Simulation summary

Compound & Symmetry & Case & Theory & Result \\
\hline
hexagonal Rb3Ti3P7S25 & P63, hexagonal & neutral Rb vacancy (VRb), Rb-rich & r2SCAN+rVV10 & ΔE_f without atomic relaxation 4.66 eV \\
orthorhombic SrMg2Ag & Cmcm, orthorhombic & neutral Ag vacancy (VAg), Ag-rich & r2SCAN & ΔE_f without atomic relaxation 1.12 eV; ΔM_tot 0.0 μ_B \\
gamma-Ca2SiO4 & - & neutral O vacancy (VO), site 8d at 0.16 0.56 0.3, O-rich & r2SCAN & ΔE_f without atomic relaxation 6.53 eV; ΔM_tot 0.0 μ_B \\
tetragonal Ag2InBSe4 & I-4, tetragonal & neutral Ag vacancy (VAg), site 2c at 0 0.5 0.25, Ag-rich & r2SCAN & ΔE_f without atomic relaxation 0.72 eV \\
Heusler Co2FeGe & Fm-3m & neutral Fe vacancy, Fe-rich & r2SCAN & ΔE_f without atomic relaxation 1.46 eV; ΔM_tot -8 μ_B \\
hexagonal UCoAl4 & P-62m, hexagonal & neutral U vacancy (VU), U-rich & r2SCAN & ΔE_f without atomic relaxation 3.01 eV; ΔM_tot 2.6 μ_B \\
monoclinic Ba2Bi2O5 & P21/c, monoclinic & neutral Bi vacancy (VBi), Bi-rich & r2SCAN & ΔE_f without atomic relaxation 7.29 eV; ΔM_tot 1 μ_B \\
monoclinic LaTa3O9 & P21/m, monoclinic & neutral Ta vacancy (VTa), site 4f at 0.48 0.01 0.7, Ta-rich & r2SCAN & ΔE_f without atomic relaxation 19.76 eV; ΔM_tot 1 μ_B \\
Fe3Al2Si3 & P-1 & neutral Fe vacancy, site 2i at 0.36 0.03 0.23, Fe-rich & r2SCAN & ΔE_f without atomic relaxation 2.23 eV; ΔM_tot 0.0 μ_B \\
alpha-HIO3 & - & neutral H vacancy (VH), H-rich & r2SCAN+rVV10 & ΔE_f without atomic relaxation 3.15 eV; ΔM_tot 1 μ_B \\
orthorhombic BaMgF4 & Cmc21, orthorhombic & neutral F vacancy (VF), site 4a at 0 0.33 0.77, F-rich & r2SCAN & ΔE_f without atomic relaxation 6.93 eV; ΔM_tot 1 μ_B \\
monoclinic ordered BeSnAs1.5P0.5 & C2, monoclinic & neutral Be vacancy (VBe), Be-rich & r2SCAN & ΔE_f without atomic relaxation 2.96 eV \\